Calculated properties

* Nb7Au (P4/mmm): DFT-r2SCAN conventional cell volume (Z = 1) 143.3 Å³
* tetragonal SnGa$_{2}$BeN$_{4}$ (I$\bar{4}$2m, tetragonal): r2SCAN+rVV10 unit cell volume (16 atoms) 177.8 Å³
* RbCsAg2Au2P2 (C2): DFT-r2SCAN volume of the unit cell 515.1 Å³, number of formula units Z 2
* orthorhombic BiSnPt$_{2}$ (Pmmn, orthorhombic): r2SCAN+rVV10 cell volume 171.0 Å³, number of atoms in the cell 8
* tetragonal W$_{18}$Ta$_{4}$AsP (P4mm, tetragonal): DFT-PBEsol conventional cell volume 378.7 Å³, number of formula units Z 1
* orthorhombic TaSrNO$_{2}$ (Pmc2$_{1}$, orthorhombic): MACE-MPA-0 (machine-learned potential) unit-cell volume (10 atoms) 135.8 Å³
* monoclinic CsPtHF$_{6}$ (C2, monoclinic): DFT-r2SCAN cell volume V 298.1 Å³, number of atoms in the cell 18
* CoPtAgAl3 (P4mm): DFT-PBEsol unit cell volume (Z = 1) 83.08 Å³